Compound, Space group, Method, Result
NiCoHf2, No. 123, r²SCAN, DOS at E_F with SOC 0.68 per eV per atom; SOC-corrected cohesive energy 5.70 eV atom⁻¹
ZnIr3Mg2Y3, No. 38, r²SCAN, DOS at E_F with SOC 0.47 per eV per atom; SOC-corrected cohesive energy 4.73 eV atom⁻¹
BiSn4In7, No. 12, r²SCAN, DOS at E_F with SOC 0.46 per eV per atom
ZrBi6O12, No. 148, r²SCAN, DOS at E_F with SOC 0.40 per eV per atom
HfYGe, No. 139, r²SCAN, DOS at E_F with SOC 0.66 per eV per atom
Ni3SnSb5, P2/m, r²SCAN, DOS at E_F with SOC 0.36 per eV per atom
SnInAgZr, No. 47, r²SCAN, DOS at E_F with SOC 0.35 per eV per atom
ordered Ta0.25Nb0.75Mn2, No. 1, r²SCAN, DOS at E_F with SOC 0.80 per eV per atom; SOC-corrected cohesive energy 4.41 eV atom⁻¹
CaPtGaSn, C2/m, r²SCAN, DOS at E_F with SOC 0.29 per eV per atom
Ga2IrTi5, No. 139, r²SCAN, DOS at E_F with SOC 0.52 per eV per atom
SnFe3Mg2, No. 166, r²SCAN, DOS at E_F with SOC 0.71 per eV per atom
Ca3Y3MgTe8, R-3m, r2SCAN+rVV10, DOS at E_F with SOC 0.23 per eV per atom
In2AuSe, No. 36, r2SCAN+rVV10, DOS at E_F with SOC 0.16 per eV per atom
PtLa2Se, No. 166, r2SCAN+rVV10, DOS at E_F with SOC 0.33 per eV per atom
Sn3FeY3, No. 12, r²SCAN, DOS at E_F with SOC 0.45 per eV per atom
Pu2TcIn, P4/mmm, r²SCAN, DOS at E_F with SOC 1.15 per eV per atom